Compound, Symmetry, Case, Functional, Result
ZnCaSi2O6, "C2/c, No. 15", -, HSE06, computed band-gap energy 6.0 eV
CaB12 (calcium dodecaboride), "Fm-3m, No. 225", -, r²SCAN, C11 407 GPa; C12 105 GPa; C44 236 GPa
Al8Pt2Rh3Ir3, "Fmm2, No. 42", "ordering with Fmm2 symmetry, 71% of pairs unlike", LDA+SOC, computed band-gap energy 0.0 eV
NiBiNO, P4/nmm, at 3 GPa, HSE06, computed band-gap energy 0.0 eV
Y2Au, Pnma, -, r²SCAN, TCR at 300 K 0.35 % per K; ρ(77 K) 19 uOhm cm; resistivity of a 8 nm nanowire along the most favorable of the three axes at 300 K 100 uOhm cm; current-weighted carrier mean free path ℓ (300 K) 3.1 nm; Drude scattering time τ at 300 K 9.1 fs; κel at 300 K from the Wiedemann–Franz relation 7.7 W/(m·K)
In2Cu4Ti3, "P-3m1, No. 164", -, r²SCAN, "ε″ (interband, 3 eV) 14; ε″ (interband, 5 eV) 11"
VTi3C4, "R-3m, No. 166", spin-orbit: if heavy, r2SCAN with the coupling to phonons, "electronic heat capacity coefficient calculated with r2SCAN, after any correction for spin-orbit interaction 8.25 mJ/(mol K²)"
In8Mg3Ba3, "Immm, No. 71", -, r²SCAN, reflectance (λ = 450 nm) 64 %; reflectance (λ = 550 nm) 63 %; reflectance (λ = 633 nm) 62 %; reflectance (λ = 650 nm) 61 %